{"compound": "ZrPtZn11", "space_group": "C2/m", "method": "DFT-r2SCAN", "density of states at the Fermi energy [per eV per atom]": 0.28}
{"compound": "BaMg3Cu", "space_group": "Pm-3m", "method": "DFT-r2SCAN", "density of states at the Fermi energy [per eV per atom]": 0.33}
{"compound": "Fe4Ni5Rh4", "space_group": "I4/m", "method": "DFT-r2SCAN", "density of states at the Fermi energy [per eV per atom]": 0.51}
{"compound": "ErPt3Al5", "space_group": "Pnma", "method": "DFT-r2SCAN", "density of states at the Fermi energy [per eV per atom]": 0.30}
{"compound": "Ca3PtAu", "space_group": "P21/c", "method": "DFT-r2SCAN", "density of states at the Fermi energy [per eV per atom]": 0.50}
{"compound": "Ag4Au5", "space_group": "I4/mmm", "method": "DFT-r2SCAN", "density of states at the Fermi energy [per eV per atom]": 0.28}
{"compound": "YbIn2", "space_group": "P63/mmc", "method": "DFT-r2SCAN", "density of states at the Fermi energy [per eV per atom]": 0.31}
{"compound": "Ba5Pd2Au5", "space_group": "C2/m", "method": "DFT-r2SCAN", "density of states at the Fermi energy [per eV per atom]": 0.52}
{"compound": "Y7Pd2Se2", "space_group": "Imm2", "method": "DFT-r2SCAN", "density of states at the Fermi energy [per eV per atom]": 0.64}
{"compound": "ScCu6In6", "space_group": "Immm", "method": "DFT-r2SCAN", "density of states at the Fermi energy [per eV per atom]": 0.26}
{"compound": "Sr2MgIr3As4", "space_group": "P-4m2", "method": "DFT-r2SCAN", "density of states at the Fermi energy [per eV per atom]": 0.48}
{"compound": "W2Rh3Ir3", "space_group": "P-6m2", "method": "DFT-r2SCAN", "density of states at the Fermi energy [per eV per atom]": 0.67}
{"compound": "ordered W0.75Mo0.25Fe2", "space_group": "P3m1", "method": "DFT-r2SCAN", "density of states at the Fermi energy [per eV per atom]": 0.67}
{"compound": "Mn4Fe2Sb3", "space_group": "P-4m2", "method": "DFT-r2SCAN", "density of states at the Fermi energy [per eV per atom]": 0.27}
{"compound": "Ti2RuPt", "space_group": "Cmcm", "method": "DFT-r2SCAN", "density of states at the Fermi energy [per eV per atom]": 0.68}
{"compound": "Hf2Pd9Ga", "space_group": "P4/mmm", "method": "DFT-r2SCAN", "density of states at the Fermi energy [per eV per atom]": 0.21}